Computed values

Pd2Ag2Al (Fmmm); r2SCAN-L; volume of the unit cell (20 atoms) 316.3 Å³
orthorhombic SrH2; PBE; volume of the conventional unit cell (Z = 4) 179.3 Å³
Co3RuNi4Si4 (P-1); SevenNet-l3i5 (machine-learned potential) (remark: doubtful: it relaxed to a cell whose proportions differ from the given one's by over 8%); cell volume V (Z = 2) 273.9 Å³
Cs2AgAuBr6 (I4/mmm); HSEsol; unit cell volume 669.8 Å³; number of atoms in the cell 20
ZnTiAs2S8 (C2); rev-vdW-DF2; unit cell volume (24 atoms) 535.8 Å³
AgGaS2 (P3m1); PBEsol; unit-cell volume 73.42 Å³; number of atoms in the cell 4
CsAsH2 (Cm); r2SCAN; unit cell volume 199.9 Å³; number of atoms in the cell 8; volume per atom 24.99 Å³
HgZn3S3Te (R3m); N12; cell volume V (hexagonal axes) 544.2 Å³; number of atoms in the cell 24
Zn5HgTe6 (P1); PET-OMAD-S (machine-learned potential); unit cell volume (Z = 1) 312.7 Å³
HgCd2S2Se (Imm2); MS-PBEl; volume of the unit cell (12 atoms) 327.5 Å³
Li2SnTeO6 (Pnn2); PBE; conventional cell volume (Z = 2) 228.2 Å³
ScLuTa2O8 (P2); PBE; unit cell volume (12 atoms) 147.7 Å³
Sr2Ag3Zn5 (Ibam); r2SCAN; volume of the conventional unit cell (Z = 4) 849.6 Å³; volume per atom 21.24 Å³
HfZrN2 (P4/mmm); r2SCAN; unit cell volume 47.28 Å³; number of formula units Z 1
K2O (P42/mnm); PET-OMAD-S (machine-learned potential); unit cell volume 151.2 Å³; number of formula units Z 2
MoWGe4 (F222); SevenNet-l3i5 (machine-learned potential); unit cell volume 374.3 Å³; number of formula units Z 4; volume per atom 15.60 Å³